Computed values

TcMgCa2O6 in P21/c, No. 14; hybrid DFT (HSE06); calculated minimum vertical gap between the valence and conduction bands: 1.42 eV
PtRhY2 in Fm-3m, No. 225; DFT (r2SCAN); real part of the relative permittivity at 633 nm: -5.2; imaginary relative permittivity (2nk) at 633 nm: 8.2